{"compound": "HgRuTh", "space_group": "Cmcm, No. 63", "method": "r²SCAN", "ΔE_hull [meV/atom]": 0.0, "E_coh per atom [eV per atom]": 4.71, "Fermi-level density of states [per eV per atom]": 0.45, "bare Sommerfeld coefficient [mJ/(mol K²)]": 3.21, "density ρ [g/cc]": 13.08, "spin-orbit-corrected formation energy per atom [eV per atom]": -0.504}
{"compound": "Ga3ZnBa2", "space_group": "Cm, No. 8", "method": "r²SCAN", "ΔE_hull [meV/atom]": 41, "E_coh per atom [eV per atom]": 2.80, "Fermi-level density of states [per eV per atom]": 0.51, "bare Sommerfeld coefficient [mJ/(mol K²)]": 7.26, "density ρ [g/cc]": 5.89}
{"compound": "Pd3Au13", "space_group": "Amm2", "method": "r²SCAN", "ΔE_hull [meV/atom]": 6, "E_coh per atom [eV per atom]": 3.61, "Fermi-level density of states [per eV per atom]": 0.30, "bare Sommerfeld coefficient [mJ/(mol K²)]": 11.4, "density ρ [g/cc]": 17.58, "spin-orbit-corrected formation energy per atom [eV per atom]": -0.070}
{"compound": "CuPt4La", "space_group": "P-6m2, No. 187", "method": "r²SCAN", "ΔE_hull [meV/atom]": 14, "E_coh per atom [eV per atom]": 5.87, "Fermi-level density of states [per eV per atom]": 0.83, "bare Sommerfeld coefficient [mJ/(mol K²)]": 11.70, "density ρ [g/cc]": 15.02, "spin-orbit-corrected formation energy per atom [eV per atom]": -0.755}
{"compound": "ordered Ba2Mg0.5Zn0.5", "space_group": "P4/mmm, No. 123", "method": "r²SCAN", "ΔE_hull [meV/atom]": 9, "E_coh per atom [eV per atom]": 1.98, "Fermi-level density of states [per eV per atom]": 0.95, "bare Sommerfeld coefficient [mJ/(mol K²)]": 6.69, "density ρ [g/cc]": 3.75}
{"compound": "TiGe", "space_group": "Pnma, No. 62", "method": "r²SCAN", "ΔE_hull [meV/atom]": 35, "E_coh per atom [eV per atom]": 4.91, "Fermi-level density of states [per eV per atom]": 0.22, "bare Sommerfeld coefficient [mJ/(mol K²)]": 1.02, "density ρ [g/cc]": 6.28, "observed": "TiGe (orthorhombic, Pmm2): density 5.86 g/cm³"}
{"compound": "Sc2Ac2Si2C", "space_group": "I4/mmm, No. 139", "method": "r²SCAN", "ΔE_hull [meV/atom]": 0.0, "E_coh per atom [eV per atom]": 5.35, "Fermi-level density of states [per eV per atom]": 0.07, "bare Sommerfeld coefficient [mJ/(mol K²)]": 1.19, "density ρ [g/cc]": 5.96, "spin-orbit-corrected formation energy per atom [eV per atom]": -0.773}
{"compound": "Sc2PtCu", "space_group": "P4/mmm", "method": "r²SCAN", "ΔE_hull [meV/atom]": 18, "E_coh per atom [eV per atom]": 5.23, "Fermi-level density of states [per eV per atom]": 0.65, "bare Sommerfeld coefficient [mJ/(mol K²)]": 6.12, "density ρ [g/cc]": 8.35, "spin-orbit-corrected formation energy per atom [eV per atom]": -0.814}
{"compound": "CaScCu2Ge2", "space_group": "P-3m1", "method": "r²SCAN", "ΔE_hull [meV/atom]": 0.0, "E_coh per atom [eV per atom]": 4.23, "Fermi-level density of states [per eV per atom]": 0.46, "bare Sommerfeld coefficient [mJ/(mol K²)]": 6.48, "density ρ [g/cc]": 5.44}
{"compound": "Hf4NbRh3", "space_group": "Pmmm", "method": "r²SCAN", "ΔE_hull [meV/atom]": 41, "E_coh per atom [eV per atom]": 6.70, "Fermi-level density of states [per eV per atom]": 0.58, "bare Sommerfeld coefficient [mJ/(mol K²)]": 10.96, "density ρ [g/cc]": 13.08, "spin-orbit-corrected formation energy per atom [eV per atom]": -0.684}
{"compound": "Ta3Ru2Pt", "space_group": "Cmmm", "method": "r²SCAN", "ΔE_hull [meV/atom]": 97, "E_coh per atom [eV per atom]": 7.44, "Fermi-level density of states [per eV per atom]": 0.79, "bare Sommerfeld coefficient [mJ/(mol K²)]": 11.16, "density ρ [g/cc]": 16.33, "spin-orbit-corrected formation energy per atom [eV per atom]": -0.422}
{"compound": "Au3Ag4Pd2", "space_group": "C2/m, No. 12", "method": "r²SCAN", "ΔE_hull [meV/atom]": 4, "E_coh per atom [eV per atom]": 3.44, "Fermi-level density of states [per eV per atom]": 0.27, "bare Sommerfeld coefficient [mJ/(mol K²)]": 5.67, "density ρ [g/cc]": 13.6, "spin-orbit-corrected formation energy per atom [eV per atom]": -0.110}
{"compound": "SnGa2Nb5", "space_group": "Fmmm, No. 69", "method": "r²SCAN", "ΔE_hull [meV/atom]": 8, "E_coh per atom [eV per atom]": 5.50, "Fermi-level density of states [per eV per atom]": 0.67, "bare Sommerfeld coefficient [mJ/(mol K²)]": 12.56, "density ρ [g/cc]": 8.53, "spin-orbit-corrected formation energy per atom [eV per atom]": -0.364}
{"compound": "PuZrN2Te", "space_group": "P21/m", "method": "r²SCAN", "ΔE_hull [meV/atom]": 14, "E_coh per atom [eV per atom]": 5.75, "Fermi-level density of states [per eV per atom]": 0.10, "bare Sommerfeld coefficient [mJ/(mol K²)]": 1.15, "density ρ [g/cc]": 8.33, "spin-orbit-corrected formation energy per atom [eV per atom]": -1.619}
{"compound": "WNb", "space_group": "P4/nmm, No. 129", "method": "r²SCAN", "ΔE_hull [meV/atom]": 10, "E_coh per atom [eV per atom]": 7.25, "Fermi-level density of states [per eV per atom]": 0.56, "bare Sommerfeld coefficient [mJ/(mol K²)]": 2.64, "density ρ [g/cc]": 13.69, "spin-orbit-corrected formation energy per atom [eV per atom]": -0.037}
{"compound": "YbPt2Si2", "space_group": "I4/mmm", "method": "r²SCAN", "ΔE_hull [meV/atom]": 60, "E_coh per atom [eV per atom]": 5.57, "Fermi-level density of states [per eV per atom]": 0.79, "bare Sommerfeld coefficient [mJ/(mol K²)]": 9.25, "density ρ [g/cc]": 12.04, "spin-orbit-corrected formation energy per atom [eV per atom]": -1.014}